{"compound": "a-SnO2-ZnO-In2O3 (32.8 mol% ZnO and 9.3 mol% In2O3, balance SnO2)", "method": "r²SCAN+rVV10", "remark": "a learned potential made the glass", "mean Born charge (In) [e]": 3.31, "mean Born charge (O) [e]": -2.08, "mean Born charge (Sn) [e]": 4.03, "mean Born charge (Zn) [e]": 2.19}
{"compound": "amorphous Ta33W31Ba19Ti17 oxide", "method": "r²SCAN+rVV10", "remark": "a learned potential made the glass", "mean Born charge (Ba) [e]": 2.99, "mean Born charge (O) [e]": -2.10, "mean Born charge (Ta) [e]": 5.66, "mean Born charge (Ti) [e]": 4.67, "mean Born charge (W) [e]": 4.86}
{"compound": "a-Ta2O5-GeO2 (molar ratio 90.5:9.5)", "method": "r²SCAN+rVV10", "remark": "a learned potential made the glass", "mean Born charge (Ge) [e]": 3.94, "mean Born charge (O) [e]": -2.48, "mean Born charge (Ta) [e]": 6.23}
{"compound": "a-ZrO2-Al2O3 (molar ratio 94.7:5.3)", "method": "r²SCAN+rVV10", "remark": "a learned potential made the glass", "mean Born charge (Al) [e]": 3.06, "mean Born charge (O) [e]": -2.51, "mean Born charge (Zr) [e]": 5.12}
{"compound": "a-Sb39S34Se27", "method": "r²SCAN+rVV10", "remark": "a learned potential made the glass", "mean Born charge (S) [e]": -2.29, "mean Born charge (Sb) [e]": 3.34, "mean Born charge (Se) [e]": -1.96}
{"compound": "a-HfO2-Al2O3-ZrO2 (molar ratio 69.5:22:8.5)", "method": "r²SCAN+rVV10", "remark": "a learned potential made the glass", "mean Born charge (Al) [e]": 2.97, "mean Born charge (Hf) [e]": 4.82, "mean Born charge (O) [e]": -2.30, "mean Born charge (Zr) [e]": 4.95}
{"compound": "a-In2O3-ZnO (48.1 mol% In2O3, balance ZnO)", "method": "r²SCAN+rVV10", "remark": "a learned potential made the glass", "mean Born charge (In) [e]": 3.22, "mean Born charge (O) [e]": -2.15, "mean Born charge (Zn) [e]": 2.13}
{"compound": "a-Al2O3-SiO2 (molar ratio 35.1:64.9)", "method": "r²SCAN+rVV10", "remark": "a learned potential made the glass", "mean Born charge (Al) [e]": 2.71, "mean Born charge (O) [e]": -1.69, "mean Born charge (Si) [e]": 3.19}